r2SCAN+rVV10 run on SiSe4 in Iba2 finished: cell volume V (20 atoms) = 582.6 Å³
PET-OMat-S (machine-learned potential) run on HfVO₄ in P2₁, no. 4 finished: cell volume V (12 atoms) = 138.0 Å³, volume per atom = 11.50 Å³
r2SCAN+rVV10 run on Bi2GaSnTe6 in P-1 finished: cell volume V (80 atoms) = 2704 Å³, volume per atom = 33.80 Å³
DFT-PBE run on Au in Fm3̄m, no. 225 finished: cell volume V (4 atoms) = 71.74 Å³